DFT results

PET-MAD-S 1.6 (machine-learned potential) gives Ru2Nb3N5 in R-3m a volume of the unit cell (hexagonal axes, Z = 3) of 307.2 Å³.

r2SCAN+rVV10 predicts that BiNa2Cs in Fm-3m, cubic has a cell volume V of 536.0 Å³, a number of atoms in the cell of 16 and a volume per atom of 33.50 Å³.

DFT (r2SCAN) predicts that Rh4NiCo3 in I4/mmm, tetragonal has a cell volume of 202.6 Å³, a number of formula units Z of 2 and a volume per atom of 12.66 Å³.

PET-OMat (a learned potential that was trained on PBE), at its own relaxed structure and not DFT's gives B2 AuTm a unit-cell volume of 44.82 Å³, a number of atoms in the cell of 2 and a volume per atom of 22.41 Å³.

DFT (r2SCAN) gives Tm5Al2Si in Cmcm a volume of the conventional unit cell (32 atoms) of 796.2 Å³ and a volume per atom of 24.88 Å³.

DFT (r2SCAN) gives GeNb2MoS6 in P6_322, hexagonal a unit-cell volume (Z = 2) of 386.4 Å³.

DFT (r2SCAN) predicts that Heusler MnCo2Sb in Fm-3m, cubic has a volume of the conventional unit cell (Z = 4) of 213.1 Å³.

PBE+D3(BJ) predicts that TiOS in P-4m2, tetragonal has a volume of the conventional unit cell of 104.3 Å³ and a number of atoms in the cell of 6.

DFT (PBEsol) gives CdAg in P4/mmm, tetragonal a unit-cell volume of 36.20 Å³, a number of atoms in the cell of 2 and a volume per atom of 18.10 Å³.

DFT (LDA) gives CaGeSeO6 in P312, trigonal a volume of the conventional unit cell (9 atoms) of 102.2 Å³.

DFT (PBEsol) gives AlLiS2 in R3m, rhombohedral a cell volume V (hexagonal axes, 12 atoms) of 235.6 Å³.

hybrid DFT (HSE06) gives Zn4La4SiGe3 in C2, monoclinic a unit cell volume of 552.9 Å³ and a number of formula units Z of 2.

DFT (r2SCAN) gives LiHS in Pmc2_1, orthorhombic a cell volume (12 atoms) of 188.5 Å³ and a volume per atom of 15.71 Å³.

DFT (PBEsol) predicts that RuZrRhYTe2 in R3m, rhombohedral has a unit cell volume (hexagonal axes) of 382.5 Å³, a number of atoms in the cell of 18 and a volume per atom of 21.25 Å³.

r2SCAN+U gives CaVAs2O8 in C2/m, monoclinic a unit cell volume (24 atoms) of 307.0 Å³.

r2SCAN+rVV10 gives GaHg2Ca4KC16 in P-3m1, trigonal a unit cell volume of 366.2 Å³ and a number of atoms in the cell of 24.

r2SCAN+rVV10 predicts that CeSiI in P-3m1 has a cell volume V of 175.9 Å³ and a number of atoms in the cell of 6.

r2SCAN+rVV10 predicts that C2H8N2O3 in Pna21 has a unit cell volume (60 atoms) of 508.2 Å³.

TPSSh predicts that KNbO3 in P4mm has a volume of the unit cell of 64.89 Å³, a number of atoms in the cell of 5 and a volume per atom of 12.98 Å³.

SOGGA gives PbAgTeF in P4/nmm a volume of the conventional unit cell (8 atoms) of 171.1 Å³.

DFT (LDA) gives Au in Fm-3m a unit cell volume (4 atoms) of 67.25 Å³.

DFT (PBEsol) predicts that ZrLaN2 in R-3m, rhombohedral has a cell volume (hexagonal axes, 12 atoms) of 170.8 Å³.

HSEsol predicts that Al6Ni4RhIr in I4mm, tetragonal has a unit cell volume (24 atoms) of 290.4 Å³.

DFT (LDA) gives LiO2Cl in Cmcm, orthorhombic (remark: doubtful: it relaxed to a cell whose proportions differ from the given one's by over 8%) a unit cell volume (Z = 4) of 198.1 Å³ and a volume per atom of 12.38 Å³.